Calculated properties

crystal; symmetry; method; signed inversion gap at the r2SCAN level (positive if normal, negative if inverted) [eV]
Bi2Po2Te; P-3m1, No. 164; r²SCAN with spin-orbit coupling; -1.00